When Nb at the Ta position in tetragonal Ta-V-W-Mo compound TaVW4Mo2 in P-4m2, no. 115 (on 1 of 4 sublattice sites) is calculated with AM05, the density of states within about 0.4 eV of the Fermi energy is 0.463 states/eV per atom.
We ran r2SCAN, against HSE06's band edges on Au at the Zn position in wurtzite zinc selenide and found that its acceptor ionization energy ΔEA from the valence band edge is 0.96 eV and its energy separation between the deepest defect level and the nearest band edge is 0.96 eV.
When Si at the N position in monoclinic LiCsCN2 in P2/c, no. 13 (optimal growth conditions for forming the defect) is calculated with r2SCAN with HSE06 band edges (remark: further charges may be stable), the formation energy ΔEf with the Fermi level at the center of the bandgap is 4.28 eV.
When monoclinic calcium iridium germanide (Ca2IrGe2) in C2/m, no. 12 is calculated with r²SCAN, the K0 is 72 GPa.